At the r2SCAN+U+rVV10 level, lithium manganese indium bromide (LiMnIn2Br5) [Cmc21] shows an electron density of states mass of 1.3 m_e, an effective density of conduction states at 300 K of 3.6e+19 per cm³, a distance to the next conduction band of its spin of 0.50 eV, a hole mass of 0.94 m_e, a hole density of states mass of 1.3 m_e and an effective density of valence states at 300 K of 3.5e+19 per cm³.

According to HSE06 hybrid DFT, Bi(TeO3)F [Pca21] has a calculated band gap of 4.56 eV.

According to r2SCAN+rVV10, Al3Sc(111) on BaO-ended BaZrO3(001) (cubic perovskite structure) (remark: this method failed its lab check) has a work of separation of 0.84 J/m², a work of adhesion (at most twice the metal's surface energy) of 0.84 J/m² and a contact angle of 116 degrees.

At the r2SCAN+rVV10 level, cesium bismuth indium bromide (CsBiIn2Br6) [R3] shows a band centre from the valence band top (filled shells, In 5s) of -2.92 eV, an electrons per atom (filled shells, In 5p) of 0.9, an electrons per atom (filled shells, Br 4p) of 5.4 and a band centre from the valence band top (filled shells, Br 4p) of -2.97 eV.

At the r2SCAN+U level, neodymium titanium oxide (NdTiO3) [Pnma] shows a vibrational free energy (50 K) of 59 meV/atom, a vibrational free energy (100 K) of 58 meV/atom, a vibrational free energy (200 K) of 48 meV/atom, a vibrational free energy (298 K) of 31 meV/atom, a vibrational free energy (600 K) of -59 meV/atom and a vibrational free energy (1000 K) of -236 meV/atom.

At the r2SCAN meta-GGA level, rubidium potassium thorium fluoride (Rb2KThF8) [I-4m2] shows a magnetisation of 0.049 T.

At the MACE-MPA-0 (machine-learned potential) level, Ti2Pt2Ag2InAl [P-4m2] shows a lowest optical phonon at the zone centre (negative if imaginary) of 28.18 cm⁻¹.

At the r2SCAN meta-GGA level, Zr6Pd7Ga16 [Fm-3m] shows a states at the Fermi level per eV per atom of its element (Zr 4d) of 0.70, a states at the Fermi level per eV per atom of its element (Pd 4d) of 0.16, a states at the Fermi level per eV per atom of its element (Ga 4s) of 0.031 and a states at the Fermi level per eV per atom of its element (Ga 4p) of 0.22.

According to r2SCAN meta-GGA, AgAu4 [Immm] has a colour CIELAB (L*) of 87, a colour CIELAB (a*) of 14, a colour CIELAB (b*) of 27 and a colour CIELAB (C*) of 31.

At the r2SCAN meta-GGA level, YNi2Cu10 intermetallic [Fmmm] shows a plasma frequency of 4.48 eV, a rms Fermi velocity of 4.59 ×10⁵ m/s, a resistivity times mean free path of 12.2 ×10⁻¹⁶ Ω m², a lowest plasma frequency of 4.09 eV, a highest plasma frequency of 4.89 eV and a resistivity times mean free path along best axis of 10.5 ×10⁻¹⁶ Ω m².

According to r2SCAN+rVV10, tetragonal Fe2B (001)/rock-salt PaN (100) has a work of separation of 5.06 J/m², a shortest distance across of 1.52 Å and a contact potential of 2.65 eV.

At the HSE06+D3 level, Sr2TeI2 [P-3m1] (+2% (0001) biaxial strain) shows a lowest optical phonon at the zone centre (negative if imaginary) of 41.95 cm⁻¹.

According to r2SCAN+U, CrP2O7 [P21/c] has an energy above hull of 30 meV/atom and a density of 3.00 g/cm³.

At the r2SCAN+U level, K2VO(P2O7) [P4bm] shows an electrons per atom (filled shells, O 2p) of 5.0 and a band centre from the valence band top (filled shells, O 2p) of -4.08 eV.

According to r2SCAN+U, FeTi2O2(PO4)2 [P21/c] has a rms displacement at 298 K (P, a) of 0.067 Å, a rms displacement at 298 K (P, b) of 0.066 Å, a rms displacement at 298 K (P, c) of 0.076 Å, a rms displacement at 298 K (O, a) of 0.098 Å, a rms displacement at 298 K (O, b) of 0.090 Å and a rms displacement at 298 K (O, c) of 0.099 Å.

According to DFT (PBEsol), sodium actinium iron oxide (NaAc2FeO6) [Fm-3m] (remark: not the ground state; doubtful) has a hole mass (harmonic mean over directions) of 3.050 m_e.

According to r2SCAN meta-GGA, HfMn4Sn intermetallic [F-43m] has a volume of 15.8 Å³/atom.

At the r2SCAN+rVV10 level, GeTeSe [P1] shows a shear modulus of 9.9 GPa, a Young's modulus of 25.8 GPa, a Poisson ratio of 0.31, a density of 4.99 g/cm³, a hydrostatic bulk modulus of 19.6 GPa and a universal anisotropy index of 6.8. In experiments on GeTeSe (β), the density is 5.2 g/cm³ (phase obtained by shock compression).

According to BEEF-vdW, lithium silver aluminum telluride (LiAgAl2Te4) [I-42m] has a formation energy of -0.52 eV/atom.

At the r2SCAN + spin-orbit coupling level, KZn4Sb3O12 [R3] shows a r2SCAN gap with the coupling of 2.50 eV.

At the r2SCAN+rVV10 level, (NH4)4Rh(NO3)Cl6 [R32] shows a volume of 10.6 Å³/atom.

According to CAM-B3LYP+SOC, Cd2GeSe4 [I-42m] has a calculated band gap of 4.59 eV.

At the PET-OMAD-S (machine-learned potential) level, ScNi5 intermetallic [F-43m] ((111)-plane biaxial strain: +1.6%, cell clamped out of plane) shows an energy relative to the unstrained cell of 7.558 meV/atom and a mean in-plane stress, positive in tension of 6.090 GPa.

According to r2SCAN meta-GGA, lanthanum iridium silicide (La2IrSi) [Amm2] has a reflectance (450 nm) of 49 %, a reflectance (550 nm) of 50 %, a reflectance (633 nm) of 49 % and a reflectance (650 nm) of 49 %.